Crystal  Symmetry  Functional  Curie transition temperature [K]  Mean-field critical temperature [K]  Weiss constant θ [K]  Energy width of the spin-wave spectrum [meV]
Cu3Sn4O12  Im-3  r²SCAN  18  23  23  56
ZrRu2Zn  P4/mmm  r²SCAN  111  135  135  398
Na6AgBr8  #225  r²SCAN  74  94  94  66
GdYCBr2  P3m1  r2SCAN+rVV10  3.1  8.0  8.0  1.0